DFT results

CaPdSr (space group P21/m) / r2SCAN+rVV10 / calculated band gap 0.00 eV
FePTe (space group P21/c) / HSE06 / calculated band gap 1.74 eV
AsIrTe (space group P213) / HSE06 / calculated band gap 1.48 eV
Br4CsHgLi (space group P21/m) / r2SCAN+rVV10 / calculated band gap 2.59 eV
Cs3F6Sc (space group Fm-3m) / PBE0 / calculated band gap 8.99 eV
LiPS4Tl2 (space group Fddd) / HSE06 / calculated band gap 2.74 eV
AgAuSiTe4Zn (space group I-4) / MS2 (remark: doubtful: the gap is so narrow that the bands may be crossed or inverted) / calculated band gap 0.10 eV
La2MgY (space group P4mm), ε_biax = +0.8% in the (001) plane / SOGGA / calculated band gap 0.00 eV